Simulation summary

LaPd15Bi4 in P4/mmm | DFT (r2SCAN) | unit cell volume (Z = 1) 350.2 Å³
Li₂CsSb in Fm3̄m | DFT (PBEsol) | unit cell volume (16 atoms) 433.3 Å³ | volume per atom 27.08 Å³
BaKTe₄ in P4/nbm | DFT (r2SCAN) | unit cell volume (Z = 2) 473.4 Å³ | volume per atom 39.45 Å³
PuNa₂RbI₆ in R3 | r2SCAN+rVV10 | unit cell volume (hexagonal axes, 30 atoms) 1265 Å³
SrBaKRbI₆ in R3 | MACE-MPA-0 (machine-learned potential) | unit cell volume (hexagonal axes) 1595 Å³ | number of formula units Z 3 | volume per atom 53.16 Å³
Cd₂GeTe₄ in I4̄ | DFT (r2SCAN) | unit cell volume 472.6 Å³ | number of atoms in the cell 14 | volume per atom 33.76 Å³
HfZrPbBaO₆ in Pmm2 | DFT (PBE) | unit cell volume (10 atoms) 148.9 Å³ | volume per atom 14.89 Å³
RbTi₂P₃O₁₂ in R3̄c | r2SCAN+rVV10 | unit cell volume (hexagonal axes, Z = 6) 1412 Å³
V₅Ge in Cmmm | DFT (r2SCAN) | unit cell volume (12 atoms) 160.4 Å³
Pb2AsTaO6 in Pmm2 | SevenNet-0 (machine-learned potential) (remark: doubtful: it relaxed to a cell whose proportions differ from the given one's by over 8%) | unit cell volume 162.5 Å³ | number of formula units Z 1
AuSeO₃ in P1̄ | r2SCAN+rVV10 | unit cell volume 152.2 Å³ | number of formula units Z 2
Ca2YNbO6 in P21/c | r2SCANh | unit cell volume (20 atoms) 259.8 Å³